With r2SCAN, we obtain for TaCrP (Pnma) a one-dimensional rms displacement of Ta atoms at 0 K of 0.028 angstrom, a one-dimensional rms displacement of Cr atoms at 0 K of 0.036 angstrom and a one-dimensional rms displacement of P atoms at 0 K of 0.041 angstrom.

With r2SCAN, we obtain for Na4Ga3Ge3O12Br (P-43n) a one-dimensional rms displacement of Na atoms at 0 K of 0.068 angstrom, a one-dimensional rms displacement of Ga atoms at 0 K of 0.040 angstrom, a one-dimensional rms displacement of Ge atoms at 0 K of 0.038 angstrom, a one-dimensional rms displacement of O atoms at 0 K of 0.062 angstrom and a one-dimensional rms displacement of Br atoms at 0 K of 0.057 angstrom.

With r2SCAN, we obtain for trigonal CaPdSeO6 (P312, #149) a one-dimensional rms displacement of Ca atoms at 0 K of 0.048 angstrom, a one-dimensional rms displacement of Pd atoms at 0 K of 0.030 angstrom, a one-dimensional rms displacement of Se atoms at 0 K of 0.032 angstrom and a one-dimensional rms displacement of O atoms at 0 K of 0.054 angstrom.

Calculations on cubic sodium lithium chromium fluoride Na3Li3Cr2F12 (Ia-3d, #230) with r2SCAN+U yield a one-dimensional rms displacement of Na atoms at 0 K of 0.069 angstrom, a one-dimensional rms displacement of Li atoms at 0 K of 0.080 angstrom, a one-dimensional rms displacement of Cr atoms at 0 K of 0.041 angstrom and a one-dimensional rms displacement of F atoms at 0 K of 0.064 angstrom.

Calculations on orthorhombic silver magnesium fluoride AgMgF3 (Pnma, #62) with r2SCAN yield a one-dimensional rms displacement of Ag atoms at 0 K of 0.047 angstrom, a one-dimensional rms displacement of Mg atoms at 0 K of 0.049 angstrom and a one-dimensional rms displacement of F atoms at 0 K of 0.067 angstrom.

With r2SCAN, we obtain for hexagonal Ba12Cl5F19 (P-62m, #189) a one-dimensional rms displacement of Ba atoms at 0 K of 0.038 angstrom, a one-dimensional rms displacement of Cl atoms at 0 K of 0.062 angstrom and a one-dimensional rms displacement of F atoms at 0 K of 0.070 angstrom.

With r2SCAN, we obtain for cubic Ta-W compound TaW (Fd-3m, #227) a one-dimensional rms displacement of Ta atoms at 0 K of 0.026 angstrom and a one-dimensional rms displacement of W atoms at 0 K of 0.026 angstrom.

Calculations on monoclinic sodium tin oxide Na2SnO3 (C2/c, #15) with r2SCAN yield a one-dimensional rms displacement of Na atoms at 0 K of 0.062 angstrom, a one-dimensional rms displacement of Sn atoms at 0 K of 0.030 angstrom and a one-dimensional rms displacement of O atoms at 0 K of 0.054 angstrom.